Simulation summary

We ran r2SCAN+rVV10 on TlSbP₂Se₆ (P2₁) and found that its C44 is 18.2 GPa, its C55 is 13.6 GPa, its C66 is 10.8 GPa, its C15 is 2.8 GPa, its C25 is -0.3 GPa and its C35 is 1.1 GPa. When C₆H₄F₂ (P2₁/c) is calculated with r2SCAN+rVV10, the C46 is -1.1 GPa.